According to r2SCAN, InIr₈Y₃ (#160) has an energy above hull (E_hull) of 32 meV per atom, an E_coh per atom of 6.64 eV per atom, a DOS at the Fermi level of 0.95 per eV per atom, an unrenormalised electronic heat capacity coefficient of 26.9 mJ/(mol K²), a crystal density of 15.05 g/cc and a SOC-corrected formation energy of -0.669 eV per atom.

At the r2SCAN level, Sn₄ZnPt₁₅ (#123) shows an energy above hull (E_hull) of 0.0 meV per atom, an E_coh per atom of 5.38 eV per atom, a DOS at the Fermi level of 0.43 per eV per atom, an unrenormalised electronic heat capacity coefficient of 20.0 mJ/(mol K²), a crystal density of 18 g/cc and a SOC-corrected formation energy of -0.360 eV per atom.

At the r2SCAN level, AgPt₄La₂Ge₃ (#115) shows an energy above hull (E_hull) of 53 meV per atom, an E_coh per atom of 5.42 eV per atom, a DOS at the Fermi level of 0.44 per eV per atom, an unrenormalised electronic heat capacity coefficient of 10.3 mJ/(mol K²), a crystal density of 11.57 g/cc and a SOC-corrected formation energy of -0.887 eV per atom.

According to r2SCAN, Zn₂Cu₂Sr (#139) has an energy above hull (E_hull) of 65 meV per atom, an E_coh per atom of 2.63 eV per atom, a DOS at the Fermi level of 0.49 per eV per atom, an unrenormalised electronic heat capacity coefficient of 5.75 mJ/(mol K²) and a crystal density of 6.15 g/cc.

According to r2SCAN, Al₃Ga₈Sr₃ (#71) has an energy above hull (E_hull) of 95 meV per atom, an E_coh per atom of 3.15 eV per atom, a DOS at the Fermi level of 0.34 per eV per atom, an unrenormalised electronic heat capacity coefficient of 11.3 mJ/(mol K²) and a crystal density of 5.13 g/cc.

According to r2SCAN, Al₃Sr₂Ge (#187) has an energy above hull (E_hull) of 56 meV per atom, an E_coh per atom of 3.44 eV per atom, a DOS at the Fermi level of 0.43 per eV per atom, an unrenormalised electronic heat capacity coefficient of 6.06 mJ/(mol K²) and a crystal density of 3.38 g/cc.

According to r2SCAN, In₃Nb₁₂Ti (#47) has an energy above hull (E_hull) of 18 meV per atom, an E_coh per atom of 5.63 eV per atom, a DOS at the Fermi level of 1.22 per eV per atom, an unrenormalised electronic heat capacity coefficient of 45.8 mJ/(mol K²) and a crystal density of 8.45 g/cc.

At the r2SCAN level, CuPt₄Ti₃ (#51) shows an energy above hull (E_hull) of 44 meV per atom, an E_coh per atom of 5.95 eV per atom, a DOS at the Fermi level of 0.44 per eV per atom, an unrenormalised electronic heat capacity coefficient of 8.24 mJ/(mol K²), a crystal density of 13.78 g/cc and a SOC-corrected formation energy of -0.857 eV per atom.

According to r2SCAN, AlZn₂Ca₂ (#71) has an energy above hull (E_hull) of 0.0 meV per atom, an E_coh per atom of 2.47 eV per atom, a DOS at the Fermi level of 0.41 per eV per atom, an unrenormalised electronic heat capacity coefficient of 4.85 mJ/(mol K²) and a crystal density of 3.46 g/cc.

At the r2SCAN level, Pd₂FeTi (#123) shows an energy above hull (E_hull) of 61 meV per atom, an E_coh per atom of 4.82 eV per atom, a DOS at the Fermi level of 0.49 per eV per atom, an unrenormalised electronic heat capacity coefficient of 4.64 mJ/(mol K²) and a crystal density of 9.22 g/cc.

At the r2SCAN level, Rh₂NiNb₂ (#12) shows an energy above hull (E_hull) of 81 meV per atom, an E_coh per atom of 6.02 eV per atom, a DOS at the Fermi level of 0.85 per eV per atom, an unrenormalised electronic heat capacity coefficient of 10.05 mJ/(mol K²) and a crystal density of 10.12 g/cc.

At the r²SCAN+rVV10 level, MnAuTe2 (P21/m) shows an energy above hull (E_hull) of 108 meV per atom, an E_coh per atom of 3.29 eV per atom, a DOS at the Fermi level of 0.31 per eV per atom, an unrenormalised electronic heat capacity coefficient of 2.92 mJ/(mol K²), a crystal density of 7.54 g/cc and a SOC-corrected formation energy of -0.204 eV per atom.

According to r²SCAN+rVV10, Sc₃Sb₂Te (#71) has an energy above hull (E_hull) of 14 meV per atom, an E_coh per atom of 4.68 eV per atom, a DOS at the Fermi level of 0.37 per eV per atom, an unrenormalised electronic heat capacity coefficient of 5.28 mJ/(mol K²), a crystal density of 5.57 g/cc and a SOC-corrected formation energy of -1.223 eV per atom.

According to r2SCAN, AuY (#62) has an energy above hull (E_hull) of 10 meV per atom, an E_coh per atom of 4.72 eV per atom, a DOS at the Fermi level of 0.85 per eV per atom, an unrenormalised electronic heat capacity coefficient of 3.98 mJ/(mol K²), a crystal density of 9.97 g/cc and a SOC-corrected formation energy of -0.989 eV per atom.

According to r2SCAN, Mg3Pd5 (Pbam) has an energy above hull (E_hull) of 0.0 meV per atom, an E_coh per atom of 3.83 eV per atom, a DOS at the Fermi level of 0.27 per eV per atom, an unrenormalised electronic heat capacity coefficient of 5.20 mJ/(mol K²) and a crystal density of 8.18 g/cc.

According to r2SCAN, AlTi₂Zr (#63) has an energy above hull (E_hull) of 23 meV per atom, an E_coh per atom of 4.94 eV per atom, a DOS at the Fermi level of 0.44 per eV per atom, an unrenormalised electronic heat capacity coefficient of 4.16 mJ/(mol K²) and a crystal density of 4.88 g/cc.